Calculated properties

| compound | space group | case | functional | remark | result | lab value |
|---|---|---|---|---|---|---|
| monoclinic CaRhF5 | #15 | - | r²SCAN | - | density of states effective mass for electrons 5.5 m_e; effective DOS Nc (T = 300 K) 3.3e+20 cm⁻³; splitting between the lowest and second-lowest conduction bands 1.15 eV; effective mass (holes) 6.2 m_e; hole DOS effective mass 8.7 m_e; effective DOS Nv (T = 300 K) 6.5e+20 cm⁻³ | - |
| orthorhombic BaSrGe | #62 | - | HSE06+SOC | - | carrier concentration n = p in the undoped material at 300 K 5e+15 cm⁻³; carrier concentration n = p in the undoped material at 600 K 5.4e+17 cm⁻³; carrier concentration n = p in the undoped material at 900 K 4.1e+18 cm⁻³ | - |
| orthorhombic C2N2Se | #64 | - | r²SCAN+D3(BJ) | - | unit cell dimension a 8.934 Å; lattice constant b 7.164 Å; D_calc 2.130 g/cm³; average nearest-neighbour interatomic distance 1.295 Å; d_min(Se–first shell) 1.856 Å; longest Se bond length in the first coordination shell 1.856 Å | - |
| rhombohedral KBiTi2O6 | #146 | - | HSE06 | - | theoretical energy band gap 4.1 eV | K0.5Bi0.5TiO3 (alloy, P4mm): optical gap = 3.01 eV (ceramic, direct, UV-visible) |
| tetragonal CaCo2SiSb | #107 | biaxially strained by -2.4% in the (001) plane | PBEsol | - | lowest zone-center optical phonon frequency (negative if imaginary) 155.5 cm-1 | - |
| monoclinic ordered Ag2Te0.5S0.5 | #15 | - | r²SCAN | - | absorption cross section per particle volume (C_abs/V) for a small sphere immersed in water, 400 to 700 nm 9.8 μm²/μm³; absorption cross section per particle volume (C_abs/V) for a small sphere immersed in water, 700 to 1350 nm 2.8 μm²/μm³ | - |
| rhombohedral Bi8Te3 | #166 | - | HSE06 with spin-orbit coupling | - | theoretical energy band gap 0.0 eV | - |
| fcc Al(111)/rhombohedral ZnGeO3(0001) interface | - | - | r²SCAN+rVV10 with HSE06 band edges | this method failed a lab check: a barrier's change between two metals on one substrate | n-type SBH 0.256 eV; p-type SBH 4.21 eV | - |
| hexagonal LaNiZn | #189 | - | r²SCAN | - | average Bader volume per La atom 22.2 Å3; average Bader volume per Ni atom 18.9 Å3; average Bader volume per Zn atom 18.2 Å3 | - |
| monoclinic Rb3TlO3 | #12 | - | r²SCAN+SOC | - | hole-band spin splitting 0.00 meV; spin-splitting coefficient αVB 0.00 eV Å; spin splitting of the conduction band 0.00 meV; conduction-band spin-splitting coefficient α 0.00 eV Å | - |
| orthorhombic Ta3W2Mo3 | #47 | biaxially strained by +2% in the (001) plane | r²SCAN | - | volume 17 A^3/atom | - |
| cubic Mg6TiO8 | #225 | V_Ti | r²SCAN with HSE06 band edges | further charges may be stable | number of unpaired electrons (q = -2) 2; number of unpaired electrons (q = -3) 1; number of unpaired electrons (q = -4) 0.00 | - |
| rhombohedral FeIn2SnO6 | #148 | ferromagnetic | BEEF-vdW | - | enthalpy of formation -1.4 eV atom⁻¹ | - |
| monoclinic PtInF7 | #14 | - | HSE06 | - | theoretical energy band gap 3.8 eV | - |
| Co4Si3 | R-3c | no spin | r²SCAN | - | enthalpy of formation -0.2 eV atom⁻¹ | - |
| YRuGe | I4/mmm | - | r²SCAN | - | Ge 4p orbital occupancy per atom 3.0; occupied Ge 4p band center relative to the Fermi level -2.84 eV | - |
| monoclinic AgCr(SO4)2 | #12 | - | HSE06 | - | theoretical energy band gap 4.2 eV | - |
| GaGeS | R-3m | at 600 K | r²SCAN+rVV10 | - | lattice contribution to the thermal conductivity along a within one grain of size 100 nm 6.9 W m⁻¹ K⁻¹; b-axis lattice thermal conductivity of a single 100 nm grain 6.9 W m⁻¹ K⁻¹; lattice thermal conductivity κL of an individual 100 nm crystallite along the c axis 0.61 W m⁻¹ K⁻¹ | - |
| stibnite antimony trisulfide | - | ε_biax = +4.5% in the (001) plane, all other strains zero | r²SCAN+D3(BJ) | - | average nearest-neighbour interatomic distance 2.503 Å; d_min(Sb–first shell) 2.452 Å; longest Sb bond length in the first coordination shell 2.875 Å | - |
| triclinic (H3O)PF6 | #2 | - | r²SCAN+rVV10 | - | enthalpy of formation -2.2 eV atom⁻¹ | - |
| tetragonal GdTeSe2O | #129 | applied [100]–[001] shear of +2.4% | PBEsol | - | lowest zone-center optical phonon frequency (negative if imaginary) 35.19 cm-1 | - |
| orthorhombic ScHfPt4Si2 | #38 | - | r²SCAN | - | enthalpy of formation -1.2 eV atom⁻¹ | - |
| Nb2CuCS2 | P3m1 | - | r²SCAN | - | room-temperature resistivity 66 uOhm cm | - |
| tetragonal Ba2TiO3F | #129 | - | r²SCAN+U | - | volume 16 A^3/atom | - |